We ran DFT-r2SCAN on substitutional hafnium on the tantalum site (Hf$_\text{Ta}$) in K2 Nb1 O6 Ta1 (space group Cm, No. 8) (1 out of 4) (remark: doubtful: the moment doesn't fit the electron count, so bands are partly filled on this k-mesh) and found that its cell spin magnetic moment is 0.555 Bohr magnetons and its largest local magnetic moment (spin contribution) is 0.042 Bohr magnetons.

We ran DFT-r2SCAN on F2 O1 Pd2 (space group P1, No. 1) and found that its electron effective mass at 23° from [1−10] is 1.2 mₑ, its electron effective mass at 10° from [11−1] is 3.3 mₑ and its electron effective mass at 14° from [011] is 5.1 mₑ.